First-principles data

cubic CdO(100)/trigonal La2O3(0001) by r2SCAN+rVV10 -> work per unit area to separate the interface into two free surfaces 1.13 J/m2, shortest interfacial contact distance 2.28 angstrom, interfacial dipole energy 0.0253 eV
Pbam Ca2SnO4(010) on Cmc21 Mg2PN3(100) by r2SCAN+rVV10 -> work per unit area to separate the interface into two free surfaces 1.33 J/m2, shortest interfacial contact distance 2.00 angstrom, interfacial dipole energy -0.791 eV
film of Rh(111) on andalusite-type Al2SiO5(101) by r2SCAN+rVV10 (remark: this method failed a lab check: a work of adhesion's change between two substrates) -> reversible work per unit area to separate the interface into two free surfaces 0.950 J/m2, effective work of adhesion min(W_sep, 2γ_metal) 0.952 J/m2, angle of contact 130 degrees
film of CoAl(110) on Hf-terminated orthorhombic perovskite-type SrHfO3(101) by r2SCAN+rVV10 (remark: this method failed a lab check: a work of adhesion's change between two substrates) -> reversible work per unit area to separate the interface into two free surfaces 1.79 J/m2, effective work of adhesion min(W_sep, 2γ_metal) 1.79 J/m2, angle of contact 109 degrees
cubic NbFeSb(110)/monoclinic TiS3(10-1), fit 2 by r2SCAN+rVV10 -> work per unit area to separate the interface into two free surfaces 2.08 J/m2, shortest interfacial contact distance 2.12 angstrom, interfacial dipole energy -0.728 eV
cubic CdTe(110)/orthorhombic YBO3(100) by r2SCAN+rVV10 -> work per unit area to separate the interface into two free surfaces 0.890 J/m2, shortest interfacial contact distance 2.26 angstrom, interfacial dipole energy 1.30 eV
Cmcm AgCuS(100) on I41/amd BaCu2O2(112) by r2SCAN+rVV10 -> work per unit area to separate the interface into two free surfaces 1.25 J/m2, shortest interfacial contact distance 1.81 angstrom, interfacial dipole energy 1.02 eV
Fm-3m SrO(100) on I4/mmm Ba4Sb2O(001), fit 2 by r2SCAN+rVV10 -> work per unit area to separate the interface into two free surfaces 0.497 J/m2, shortest interfacial contact distance 2.62 angstrom, interfacial dipole energy -1.33 eV
TiSi2(001) (Fddd)/hexagonal YGa2(11-20) by r2SCAN+rVV10 -> work per unit area to separate the interface into two free surfaces 2.63 J/m2, shortest interfacial contact distance 2.48 angstrom, work function difference (TiSi2 minus YGa2) -0.60 eV
cubic ZrMo2(110)/cubic BP(110) by r2SCAN+rVV10 (remark: this method failed a lab check: work of separation) -> work per unit area to separate the interface into two free surfaces 4.00 J/m2
film of Li(110) on delafossite-type PtCoO2(11−20) by r2SCAN+rVV10 (remark: this method failed its lab check) -> reversible work per unit area to separate the interface into two free surfaces 2.87 J/m2, effective work of adhesion min(W_sep, 2γ_metal) 1.10 J/m2, angle of contact 0 degrees
trigonal SrMg2Bi2(0001)/tetragonal PrOCl(001) by r2SCAN+rVV10 -> work per unit area to separate the interface into two free surfaces 0.395 J/m2, shortest interfacial contact distance 2.57 angstrom, interfacial dipole energy 0.418 eV
P63/mmc C(0001) on P63mc CdS(0001)A by r2SCAN+rVV10 (remark: this method failed a lab check: work of separation) -> work per unit area to separate the interface into two free surfaces 0.36 J/m2
tetragonal Cu2CdGeSe4(001)/tetragonal LaOF(001) by r2SCAN+rVV10 -> work per unit area to separate the interface into two free surfaces 0.57 J/m2, shortest interfacial contact distance 2.24 angstrom, interfacial dipole energy -0.01 eV
rhombohedral Ni3C(01-12)/orthorhombic GeSe(100) by r2SCAN+rVV10 (remark: this method failed a lab check: work of separation) -> work per unit area to separate the interface into two free surfaces 2.46 J/m2
film of Au(001) on Ti-terminated 312 MAX-type Ti3SiC2(0001) by r2SCAN+rVV10 -> reversible work per unit area to separate the interface into two free surfaces 4.25 J/m2, effective work of adhesion min(W_sep, 2γ_metal) 2.79 J/m2, angle of contact 0 degrees, interface spacing 2.09 angstrom
C2/m Pt3Si(11-1) on Fm-3m Pd(111) by r2SCAN+rVV10 -> work per unit area to separate the interface into two free surfaces 3.83 J/m2, shortest interfacial contact distance 2.41 angstrom, work function difference (Pt3Si minus Pd) 0.103 eV
Fm-3m K2PtCl6(111) on P63/mmc MoTe2(0001) by r2SCAN+rVV10 -> work per unit area to separate the interface into two free surfaces 0.269 J/m2, shortest interfacial contact distance 3.76 angstrom, interfacial dipole energy 0.176 eV
film of Li(110) on B-terminated CuAl2-type Mo2B(001) by r2SCAN+rVV10 -> reversible work per unit area to separate the interface into two free surfaces 2.32 J/m2, effective work of adhesion min(W_sep, 2γ_metal) 1.10 J/m2, angle of contact 0 degrees, interface spacing 1.52 angstrom
film of Mo(110) on La-terminated X1 oxyorthosilicate-type La2SiO5(010) by r2SCAN+rVV10 (remark: this method failed a lab check: a work of adhesion's change between two substrates) -> reversible work per unit area to separate the interface into two free surfaces 1.35 J/m2, effective work of adhesion min(W_sep, 2γ_metal) 1.35 J/m2, angle of contact 127 degrees
F-43m AlAs(110) on Aem2 Bi2TeO5(100) by r2SCAN+rVV10 -> work per unit area to separate the interface into two free surfaces 0.87 J/m2, shortest interfacial contact distance 1.80 angstrom, interfacial dipole energy 1.49 eV
film of Sn(100) on HfO2(001) (tetragonal zirconia type) by r2SCAN+rVV10 (remark: this method failed a lab check: a work of adhesion's change between two substrates) -> reversible work per unit area to separate the interface into two free surfaces 0.400 J/m2, effective work of adhesion min(W_sep, 2γ_metal) 0.404 J/m2, angle of contact 109 degrees
cubic SrSe(100)/trigonal HfS2(0001) by r2SCAN+rVV10 -> work per unit area to separate the interface into two free surfaces 0.33 J/m2, shortest interfacial contact distance 3.45 angstrom, interfacial dipole energy -0.52 eV
cubic Pt(111)/cubic ScNi2(111) by r2SCAN+rVV10 -> work per unit area to separate the interface into two free surfaces 5.41 J/m2, shortest interfacial contact distance 2.58 angstrom, work function difference (Pt minus ScNi2) 2.06 eV
I4/mmm Sr4P2O(101) on P-3m1 CaMg2Sb2(10-11) by r2SCAN+rVV10 -> work per unit area to separate the interface into two free surfaces 1.28 J/m2, shortest interfacial contact distance 2.30 angstrom, interfacial dipole energy -2.43 eV
trigonal SrMg2Sb2(0001)/cubic BaSnO3(110) by r2SCAN+rVV10 -> work per unit area to separate the interface into two free surfaces 1.17 J/m2, shortest interfacial contact distance 1.92 angstrom, interfacial dipole energy -0.518 eV
P63/mmc Pt2B(10-10) on I-42d AgInS2(103) by r2SCAN+rVV10 (remark: this method failed a lab check: work of separation) -> work per unit area to separate the interface into two free surfaces 1.51 J/m2
TaN(10-10) (P-62m)/W(110) (Pm-3n) by r2SCAN+rVV10 -> work per unit area to separate the interface into two free surfaces 5.25 J/m2, shortest interfacial contact distance 1.97 angstrom, work function difference (TaN minus W) 0.68 eV
film of Ag(111) on matlockite-type LaOCl(001) by r2SCAN+rVV10 (remark: this method failed a lab check: a work of adhesion's change between two substrates) -> reversible work per unit area to separate the interface into two free surfaces 0.39 J/m2, effective work of adhesion min(W_sep, 2γ_metal) 0.39 J/m2, angle of contact 133 degrees
trigonal Ho2O2Se(01-11)/monoclinic Ga4GeO8(001) by r2SCAN+rVV10 -> work per unit area to separate the interface into two free surfaces 1.17 J/m2, shortest interfacial contact distance 1.86 angstrom, interfacial dipole energy -0.552 eV
tetragonal SrO2(001)/tetragonal Cu2CdSiTe4(110) by r2SCAN+rVV10 -> work per unit area to separate the interface into two free surfaces 0.29 J/m2, shortest interfacial contact distance 1.94 angstrom, interfacial dipole energy -1.20 eV
rhombohedral Ba3Nb2O8(0001)/orthorhombic InGaN2(100) [wurtzite (11-20)] by r2SCAN+rVV10 -> work per unit area to separate the interface into two free surfaces 0.77 J/m2, shortest interfacial contact distance 2.21 angstrom, interfacial dipole energy -2.44 eV